Computed values

Task: estimate the VASP (PBE+U) result for the C center in Al3Ga33N36.
Answer: level above the valence edge 0.9557 eV, barrier to hole capture 0.263 eV, log10 of the hole capture coefficient -7.34 cm³/s and DLTS peak temperature 447 K

Q: What does VASP (PBE) give for 20-nm-thick Sr-doped Ga17In19N36?
A: The level above the valence edge is 0.4096 eV and the log10 of the SRH lifetime is -4.28 s.

Task: estimate the VASP (PBE+U) result for Na–S in AlN.
Answer: level above the valence edge 1.811 eV, log10 of the hole capture coefficient -11.5 cm³/s, DLTS peak temperature 989 K and radiative electron capture coefficient 0.174 10⁻¹³ cm³/s

Task: estimate the VASP (PBE+U) result for Be in 25 nm of Ga20In16N36.
Answer: level above the valence edge 0.8178 eV, log10 of the SRH lifetime -9.23 s and log10 of the internal quantum efficiency at 10 A/cm² -2.46 %

Q: What does VASP (PBE) give for Hg in 700 nm of Ga19In17N36, doped to 1e17 cm⁻³?
A: The level above the valence edge is 0.3783 eV and the solar efficiency is 20.5 %.

Q: What does VASP (PBE) give for the Zn center in Al9Ga27N36?
A: The level above the valence edge is 0.3525 eV, the log10 of the hole capture coefficient is -6.46 cm³/s, the DLTS peak temperature is 171 K and the radiative electron capture coefficient is 2.50 10⁻¹³ cm³/s.

Task: estimate the HSE06 with charge correction, and PBE+U band edges corrected to HSE06 result for Ca in Al17Ga19N36.
Answer: level above the valence edge 1.025 eV

Task: estimate the VASP (PBE) result for Al2Ga34N36 containing the Mg–As defect complex.
Answer: level above the valence edge 0.8513 eV, DLTS peak temperature 459 K, luminescence energy 2.33 eV and radiative electron capture coefficient 0.765 10⁻¹³ cm³/s

Task: estimate the VASP (PBE) result for the Hg center in Al19Ga11In6N36.
Answer: level above the valence edge 0.5802 eV, barrier to hole capture 0.359 eV, DLTS peak temperature 341 K and luminescence energy 2.75 eV

Q: What does VASP (PBE+U) give for 30-nm-thick Ga20In16N36 containing Sr–O pairs?
A: The level above the valence edge is 0.3140 eV, the barrier to electron capture is 0.709 eV and the log10 of the SRH lifetime is -4.60 s.

Q: What does VASP (PBE+U) give for Be–As in Al8Ga28N36?
A: The level above the valence edge is 1.100 eV, the DLTS peak temperature is 549 K, the luminescence energy is 2.26 eV and the radiative electron capture coefficient is 0.670 10⁻¹³ cm³/s.

Task: estimate the VASP (PBE+U) result for Al27Ga9N36 containing the Li–O defect complex.
Answer: level above the valence edge 1.254 eV, barrier to hole capture 0.166 eV, log10 of the hole capture coefficient -6.51 cm³/s and DLTS peak temperature 549 K